{"formula": "Fd-3m La2Zr2O7(110) on I-42d CuAlSe2(110)", "xc": "r2SCAN+rVV10", "work of separation per unit area [J/m2]": 0.86, "shortest interfacial contact distance [Å]": 1.74, "interface dipole Δ [eV]": -1.59}